r2SCAN meta-GGA gives EuOs$_{2}$P$_{2}$ (I4/mmm) a calculated density of 11.18 g cm⁻³, an E$_{compound}$ − E$_{competing}$ phases of -56 meV per atom, an energy of cohesion of 5.83 eV atom⁻¹ and a DOS at the Fermi level of 0.47 per eV per atom. PBE+D3(BJ) gives T2-MgAl$_{2}$C$_{2}$ (-0.8% (11$\bar{2}$0) biaxial strain) a hole effective mass m$_{h}$* harmonically averaged over directions of 0.616 m_e, a strain energy per atom of 1.545 meV per atom and an average in-plane stress (tensile positive) of -2.568 GPa. r2SCAN meta-GGA gives NaPdH (P$\bar{6}$m2) a calculated density of 5.39 g cm⁻³, an E$_{compound}$ − E$_{competing}$ phases of 61 meV per atom, an energy of cohesion of 2.72 eV atom⁻¹ and a DOS at the Fermi level of 0.16 per eV per atom. r2SCAN meta-GGA predicts that Ba$_{2}$Ga$_{3}$Si (P$\bar{6}$m2) has a calculated density of 5.09 g cm⁻³, an energy of cohesion of 3.43 eV atom⁻¹ and a DOS at the Fermi level of 0.52 per eV per atom.